First-principles data

Crystal, Space group, Method, Result
orthorhombic Y4PtAu3, Pmm2, r2SCAN meta-GGA, ΔE_hull 1 meV per atom; atomisation energy per atom 5.11 eV/atom; DOS at the Fermi level 0.65 per eV per atom; unrenormalized Sommerfeld coefficient γ0 12.24 mJ/(mol K²); mass density 10.13 g/cm³; heat of formation with spin-orbit effects included -1.081 eV/atom
tetragonal Ni2AuZn, P4/mmm, r2SCAN meta-GGA, ΔE_hull 47 meV per atom; atomisation energy per atom 3.64 eV/atom; DOS at the Fermi level 0.84 per eV per atom; unrenormalized Sommerfeld coefficient γ0 7.92 mJ/(mol K²); mass density 12.29 g/cm³; heat of formation with spin-orbit effects included -0.106 eV/atom
Ti4Rh7Si6, Im-3m, r2SCAN meta-GGA, ΔE_hull 47 meV per atom; atomisation energy per atom 5.92 eV/atom; DOS at the Fermi level 0.34 per eV per atom; unrenormalized Sommerfeld coefficient γ0 13.6 mJ/(mol K²); mass density 7.46 g/cm³
ScHf2Ir4Zn, R-3m, r2SCAN meta-GGA, ΔE_hull 28 meV per atom; atomisation energy per atom 6.76 eV/atom; DOS at the Fermi level 0.44 per eV per atom; unrenormalized Sommerfeld coefficient γ0 8.24 mJ/(mol K²); mass density 15.77 g/cm³; heat of formation with spin-orbit effects included -0.906 eV/atom
Sc2PdPt2Zn, Ibam, r2SCAN meta-GGA, ΔE_hull 82 meV per atom; atomisation energy per atom 5.16 eV/atom; DOS at the Fermi level 0.46 per eV per atom; unrenormalized Sommerfeld coefficient γ0 6.48 mJ/(mol K²); mass density 10.39 g/cm³; heat of formation with spin-orbit effects included -0.974 eV/atom
monoclinic W2Ru3Ir3, Pm, r2SCAN meta-GGA, ΔE_hull 0.0 meV per atom; atomisation energy per atom 7.33 eV/atom; DOS at the Fermi level 0.41 per eV per atom; unrenormalized Sommerfeld coefficient γ0 7.76 mJ/(mol K²); mass density 18.23 g/cm³; heat of formation with spin-orbit effects included -0.302 eV/atom
monoclinic NaMn5Se8, Cm, r2SCAN meta-GGA, ΔE_hull 32 meV per atom; atomisation energy per atom 3.49 eV/atom; DOS at the Fermi level 0.38 per eV per atom; unrenormalized Sommerfeld coefficient γ0 12.5 mJ/(mol K²); mass density 5.03 g/cm³
RbCaMn2Br8, P-3, r²SCAN+U+rVV10, ΔE_hull 117 meV per atom; DOS at the Fermi level 0.80 per eV per atom; unrenormalized Sommerfeld coefficient γ0 22.6 mJ/(mol K²); mass density 3.74 g/cm³
trigonal Sc3Ni8Sn, P3m1, r2SCAN meta-GGA, ΔE_hull 23 meV per atom; atomisation energy per atom 4.80 eV/atom; DOS at the Fermi level 0.66 per eV per atom; unrenormalized Sommerfeld coefficient γ0 18.6 mJ/(mol K²); mass density 7.46 g/cm³; heat of formation with spin-orbit effects included -0.424 eV/atom
orthorhombic Ti3TaZn2, Pmmm, r2SCAN meta-GGA, ΔE_hull 36 meV per atom; atomisation energy per atom 4.30 eV/atom; DOS at the Fermi level 0.74 per eV per atom; unrenormalized Sommerfeld coefficient γ0 10.50 mJ/(mol K²); mass density 7.80 g/cm³; heat of formation with spin-orbit effects included -0.147 eV/atom
rhombohedral Mn3TeS8, R-3m, r²SCAN+rVV10, ΔE_hull 59 meV per atom; atomisation energy per atom 3.67 eV/atom; DOS at the Fermi level 0.23 per eV per atom; unrenormalized Sommerfeld coefficient γ0 6.5 mJ/(mol K²); mass density 3.81 g/cm³; heat of formation with spin-orbit effects included -0.537 eV/atom
cubic LaYMg4, F-43m, r2SCAN meta-GGA, ΔE_hull 15 meV per atom; atomisation energy per atom 2.61 eV/atom; DOS at the Fermi level 0.99 per eV per atom; unrenormalized Sommerfeld coefficient γ0 13.92 mJ/(mol K²); mass density 3.31 g/cm³